Simulation summary

Compound  Space group  Case  Functional  Maximum S²σ/τ at 300 K [×10¹⁰ W/(m K² s)]  Maximum S²σ/τ at 600 K [×10¹⁰ W/(m K² s)]  Maximum S²σ/τ at 900 K [×10¹⁰ W/(m K² s)]
orthorhombic NaCdVO4  Cmcm  p-type carriers  r2SCAN+SOC  12  28  37